{"compound": "Al2PSb", "space_group": "P-4m2", "method": "PBE+D3", "unit-cell volume [Å³]": 99.21, "number of atoms in the cell": 4}
{"compound": "intermetallic Li3Mg2", "space_group": "C2/m", "method": "PET-OMat-S (machine-learned potential)", "unit cell volume [Å³]": 206.7, "number of formula units Z": 2}
{"compound": "Al3In5P2Sb6", "space_group": "Pm", "method": "PET-OMat-S (machine-learned potential)", "unit-cell volume [Å³]": 499.3, "number of atoms in the cell": 16, "volume per atom [Å³]": 31.21}
{"compound": "W3Al", "space_group": "Pm-3n", "method": "DFT (PBE)", "unit cell volume (8 atoms) [Å³]": 125.8}
{"compound": "intermetallic NiAg2Cu3Ir", "space_group": "Cm", "method": "hybrid DFT (HSE06)", "cell volume V (14 atoms) [Å³]": 191.4}
{"compound": "CCu3Se", "space_group": "Pmmm", "method": "DFT (LDA)", "unit-cell volume (Z = 1) [Å³]": 64.15, "volume per atom [Å³]": 12.83}
{"compound": "Hg2SeTe2Zn", "space_group": "Cm", "method": "Stillinger-Weber (force field)", "cell volume V (12 atoms) [Å³]": 358.7}
{"compound": "ClHg3O2", "space_group": "P-1", "method": "r2SCAN+D4", "conventional cell volume (Z = 2) [Å³]": 256.3, "volume per atom [Å³]": 21.36}
{"compound": "BaO (baria)", "space_group": "P6_3/mmc", "method": "r2SCAN+rVV10", "volume of the conventional unit cell [Å³]": 98.20, "number of formula units Z": 2, "volume per atom [Å³]": 24.55}
{"compound": "lead zirconium tin oxide Pb3ZrSn2O9", "space_group": "P4/mmm", "method": "rSCAN", "remark": "doubtful: the cell isn't fully relaxed", "unit cell volume (Z = 1) [Å³]": 205.5}
{"compound": "zirconium niobium carbide Zr2Nb2C3", "space_group": "R-3m", "method": "DFT (r2SCAN)", "unit cell volume (hexagonal axes, 21 atoms) [Å³]": 284.3, "volume per atom [Å³]": 13.54}
{"compound": "BaCaO6SrW", "space_group": "Cm", "method": "DFT (r2SCAN)", "unit cell volume [Å³]": 287.5, "number of atoms in the cell": 20, "volume per atom [Å³]": 14.38}
{"compound": "sodium iridium sulfide NaIrS2", "space_group": "R-3m", "method": "r2SCAN+rVV10", "volume of the unit cell (hexagonal axes) [Å³]": 209.9, "number of atoms in the cell": 12}
{"compound": "AuCs5O2Se", "space_group": "P4/mmm", "method": "DFT (LDA)", "conventional cell volume [Å³]": 310.1, "number of formula units Z": 1}
{"compound": "As2BaHfO8", "space_group": "C2/m", "method": "hybrid DFT (HSE06)", "cell volume [Å³]": 387.1, "number of atoms in the cell": 24, "volume per atom [Å³]": 16.13}
{"compound": "Ga2Al3Sb2As3", "space_group": "Cm", "method": "BLYP", "volume of the unit cell [Å³]": 554.0, "number of atoms in the cell": 20}
{"compound": "lead zirconium oxide Pb2ZrO6", "space_group": "P-31m", "method": "HSE06+D3", "unit cell volume (Z = 1) [Å³]": 126.5}
{"compound": "lead hafnium niobium oxide Pb3HfNb2O9", "space_group": "Cmmm", "method": "DFT (r2SCAN)", "unit cell volume [Å³]": 407.2, "number of formula units Z": 2}
{"compound": "CdHgSeTe", "space_group": "Pmm2", "method": "DFT (r2SCAN)", "volume of the conventional unit cell [Å³]": 129.1, "number of formula units Z": 1}
{"compound": "ordered Hf0.5Ti0.5O2", "space_group": "P2_1/c", "method": "SevenNet-l3i5 (machine-learned potential)", "unit-cell volume [Å³]": 140.1, "number of atoms in the cell": 12}
{"compound": "C2GeHf4P", "space_group": "P-6m2", "method": "PET-OMAD-S (machine-learned potential)", "cell volume V (8 atoms) [Å³]": 121.7}
{"compound": "AsGePSnZn", "space_group": "P1", "method": "DFT (PBEsol)", "conventional cell volume (5 atoms) [Å³]": 107.3}
{"compound": "cesium rubidium platinum chloride CsRbPtCl6", "space_group": "F-43m", "method": "DFT (PBE)", "unit cell volume [Å³]": 1126, "number of formula units Z": 4, "volume per atom [Å³]": 31.27}
{"compound": "indium aluminum antimonide In2AlSb3", "space_group": "Cm", "method": "HSE12s", "conventional cell volume (Z = 2) [Å³]": 309.7}